We ran r2SCAN shifted to the HSE06 gap on LiMg2ScSe4 (space group P2/m) and found that its calculated onset above band gap is 0.29 eV, its onset of direct absorption at 10 per μm is 3.27 eV, its direct absorption at 589 nm is 0.64 per μm and its efficiency of an ideal solar cell 0.5 μm thick by direct absorption is 15.4 %.

When Na2Ag2PaTe4 (space group C2/m) is calculated with r2SCAN+rVV10 shifted to the HSE06 gap, the calculated onset above band gap is 0.74 eV, the onset of direct absorption at 10 per μm is 2.44 eV, the direct absorption at 589 nm is 2.7 per μm and the efficiency of an ideal solar cell 0.5 μm thick by direct absorption is 18.3 %.

When Rb2MgSnTe4 (space group I-42m) is calculated with r2SCAN+rVV10 shifted to the HSE06 gap, the calculated onset above band gap is 0.71 eV, the onset of direct absorption at 10 per μm is 2.67 eV, the direct absorption at 589 nm is 0.012 per μm and the efficiency of an ideal solar cell 0.5 μm thick by direct absorption is 9.9 %.

When RbInCrBr6 (space group P312) is calculated with r2SCAN+U+rVV10 shifted to the HSE06 gap, the calculated onset above band gap is 0.03 eV, the onset of direct absorption at 10 per μm is 2.41 eV, the direct absorption at 589 nm is 0.00 per μm and the efficiency of an ideal solar cell 0.5 μm thick by direct absorption is 8.6 %.

When LiAgSe (space group Fddd) is calculated with r2SCAN shifted to the HSE06 gap, the calculated onset above band gap is 0.59 eV, the onset of direct absorption at 10 per μm is 3.51 eV, the direct absorption at 589 nm is 0.00 per μm and the efficiency of an ideal solar cell 0.5 μm thick by direct absorption is 4.5 %.

We ran r2SCAN shifted to the HSE06 gap on La3TcO7 (space group Cmcm) and found that its calculated onset above band gap is 0.09 eV, its onset of direct absorption at 10 per μm is 1.91 eV, its direct absorption at 589 nm is 0.60 per μm and its efficiency of an ideal solar cell 0.5 μm thick by direct absorption is 16.7 %.

We ran r2SCAN+U shifted to the HSE06 gap on NaFe2F6 (space group P4_2nm) and found that its calculated onset above band gap is 2.26 eV, its onset of direct absorption at 10 per μm is 4.01 eV, its direct absorption at 589 nm is 0.00 per μm and its efficiency of an ideal solar cell 0.5 μm thick by direct absorption is 0.1 %.

When K3Ag2O4 (space group Cmcm) is calculated with r2SCAN shifted to the HSE06 gap, the calculated onset above band gap is 0.06 eV, the onset of direct absorption at 10 per μm is 2.10 eV and the efficiency of an ideal solar cell 0.5 μm thick by direct absorption is 14.8 %.

We ran r2SCAN shifted to the HSE06 gap on Fr2AgF4 (space group Cmce) and found that its calculated onset above band gap is 0.49 eV, its onset of direct absorption at 10 per μm is 3.00 eV, its direct absorption at 589 nm is 0.00 per μm and its efficiency of an ideal solar cell 0.5 μm thick by direct absorption is 3.7 %.

When BaSeS3 (space group P21/m) is calculated with r2SCAN+rVV10 shifted to the HSE06 gap, the calculated onset above band gap is 0.55 eV, the onset of direct absorption at 10 per μm is 2.97 eV, the direct absorption at 589 nm is 0.020 per μm and the efficiency of an ideal solar cell 0.5 μm thick by direct absorption is 11.2 %.

When hexagonal PuH3 (space group P6_3/mmc) is calculated with r2SCAN shifted to the HSE06 gap, the calculated onset above band gap is 0.00 eV, the onset of direct absorption at 10 per μm is 1.18 eV, the direct absorption at 589 nm is 15 per μm and the efficiency of an ideal solar cell 0.5 μm thick by direct absorption is 32.3 %.

When InHfRuO6 (space group P42nm) is calculated with r2SCAN shifted to the HSE06 gap, the calculated onset above band gap is 0.23 eV, the onset of direct absorption at 10 per μm is 2.92 eV, the direct absorption at 589 nm is 0.00 per μm and the efficiency of an ideal solar cell 0.5 μm thick by direct absorption is 14.0 %.

We ran r2SCAN shifted to the HSE06 gap on CuInMo2O8 (space group C2/c) and found that its calculated onset above band gap is 0.11 eV, its onset of direct absorption at 10 per μm is 1.41 eV, its direct absorption at 589 nm is 25 per μm and its efficiency of an ideal solar cell 0.5 μm thick by direct absorption is 29.5 %.

When K2PaMoO6 (space group I4/mmm) is calculated with r2SCAN shifted to the HSE06 gap, the calculated onset above band gap is 0.41 eV, the onset of direct absorption at 10 per μm is 2.65 eV, the direct absorption at 589 nm is 0.97 per μm and the efficiency of an ideal solar cell 0.5 μm thick by direct absorption is 16.7 %.

When BiCuO2 (space group R-3m) is calculated with r2SCAN shifted to the HSE06 gap + spin-orbit coupling, the calculated onset above band gap is 1.33 eV, the onset of direct absorption at 10 per μm is 3.30 eV, the direct absorption at 589 nm is 0.00 per μm and the efficiency of an ideal solar cell 0.5 μm thick by direct absorption is 4.1 %.

We ran r2SCAN+rVV10 shifted to the HSE06 gap on Tl2PuI4Br2 (space group C2/m) and found that its calculated onset above band gap is 0.32 eV, its onset of direct absorption at 10 per μm is 2.17 eV, its direct absorption at 589 nm is 9.5 per μm and its efficiency of an ideal solar cell 0.5 μm thick by direct absorption is 23.3 %.

When LiRhSe2 (space group P-3m1) is calculated with r2SCAN shifted to the HSE06 gap, the calculated onset above band gap is 0.25 eV, the onset of direct absorption at 10 per μm is 1.77 eV, the direct absorption at 589 nm is 38 per μm and the efficiency of an ideal solar cell 0.5 μm thick by direct absorption is 24.8 %.

We ran r2SCAN+U+rVV10 shifted to the HSE06 gap on TlCaMnBr6 (space group P-3) and found that its calculated onset above band gap is 0.09 eV, its onset of direct absorption at 10 per μm is 1.11 eV, its direct absorption at 589 nm is 6.5 per μm and its efficiency of an ideal solar cell 0.5 μm thick by direct absorption is 29.0 %.

When LuZnPO (space group R-3m) is calculated with r2SCAN shifted to the HSE06 gap, the calculated onset above band gap is 1.02 eV, the onset of direct absorption at 10 per μm is 3.47 eV, the direct absorption at 589 nm is 0.084 per μm and the efficiency of an ideal solar cell 0.5 μm thick by direct absorption is 6.9 %.

We ran r2SCAN shifted to the HSE06 gap on LiCaYS3 (space group C2/m) and found that its calculated onset above band gap is 0.83 eV, its onset of direct absorption at 10 per μm is 3.74 eV, its direct absorption at 589 nm is 0.00 per μm and its efficiency of an ideal solar cell 0.5 μm thick by direct absorption is 3.4 %.

We ran r2SCAN+U shifted to the HSE06 gap on BiFeCr2O8 (space group C2/m) and found that its calculated onset above band gap is 0.12 eV, its direct absorption at 589 nm is 10 per μm and its efficiency of an ideal solar cell 0.5 μm thick by direct absorption is 26.0 %.

We ran r2SCAN+rVV10 shifted to the HSE06 gap on Ga2SnTe4 (space group Cccm) and found that its calculated onset above band gap is 0.13 eV, its onset of direct absorption at 10 per μm is 1.71 eV, its direct absorption at 589 nm is 19 per μm and its efficiency of an ideal solar cell 0.5 μm thick by direct absorption is 28.3 %.

When MnGeS4 (space group C2/m) is calculated with r2SCAN+rVV10 shifted to the HSE06 gap, the calculated onset above band gap is 0.68 eV, the onset of direct absorption at 10 per μm is 1.77 eV, the direct absorption at 589 nm is 27 per μm and the efficiency of an ideal solar cell 0.5 μm thick by direct absorption is 15.3 %.

We ran r2SCAN shifted to the HSE06 gap on Na3PtO4 (space group P2/c) and found that its calculated onset above band gap is 0.03 eV, its onset of direct absorption at 10 per μm is 1.50 eV and its efficiency of an ideal solar cell 0.5 μm thick by direct absorption is 31.1 %.

When C20H18N8NiS4 (space group P-1) is calculated with r2SCAN+rVV10 shifted to the HSE06 gap, the calculated onset above band gap is 0.08 eV, the onset of direct absorption at 10 per μm is 2.35 eV, the direct absorption at 589 nm is 0.00 per μm and the efficiency of an ideal solar cell 0.5 μm thick by direct absorption is 15.9 %.

We ran r2SCAN+rVV10 shifted to the HSE06 gap on W3Te2Se4 (space group P3m1) and found that its calculated onset above band gap is 0.55 eV, its onset of direct absorption at 10 per μm is 1.78 eV, its direct absorption at 589 nm is 16 per μm and its efficiency of an ideal solar cell 0.5 μm thick by direct absorption is 18.5 %.

When Ba3B2N4 (space group Immm) is calculated with r2SCAN shifted to the HSE06 gap, the calculated onset above band gap is 0.46 eV, the direct absorption at 589 nm is 0.00 per μm and the efficiency of an ideal solar cell 0.5 μm thick by direct absorption is 4.5 %.

When KNaHgTe2 (space group I-4m2) is calculated with r2SCAN+rVV10 shifted to the HSE06 gap, the calculated onset above band gap is 0.04 eV, the onset of direct absorption at 10 per μm is 2.01 eV, the direct absorption at 589 nm is 13 per μm and the efficiency of an ideal solar cell 0.5 μm thick by direct absorption is 27.5 %.

We ran r2SCAN shifted to the HSE06 gap on KCu2VS4 (space group Ama2) and found that its calculated onset above band gap is 0.11 eV, its onset of direct absorption at 10 per μm is 2.56 eV, its direct absorption at 589 nm is 0.00 per μm and its efficiency of an ideal solar cell 0.5 μm thick by direct absorption is 17.1 %.

When CsCuS (space group Cmcm) is calculated with r2SCAN+rVV10 shifted to the HSE06 gap, the calculated onset above band gap is 0.00 eV, the onset of direct absorption at 10 per μm is 2.93 eV, the direct absorption at 589 nm is 0.00 per μm and the efficiency of an ideal solar cell 0.5 μm thick by direct absorption is 10.0 %.

We ran r2SCAN+rVV10 shifted to the HSE06 gap on C8H4Cu2IN5 (space group C2/c) and found that its calculated onset above band gap is 0.04 eV, its onset of direct absorption at 10 per μm is 3.07 eV, its direct absorption at 589 nm is 0.00 per μm and its efficiency of an ideal solar cell 0.5 μm thick by direct absorption is 10.1 %.

We ran r2SCAN+rVV10 shifted to the HSE06 gap on Tl3Ce3PaS8 (space group R-3m) and found that its calculated onset above band gap is 0.00 eV, its onset of direct absorption at 10 per μm is 4.49 eV, its direct absorption at 589 nm is 2.6 per μm and its efficiency of an ideal solar cell 0.5 μm thick by direct absorption is 22.1 %.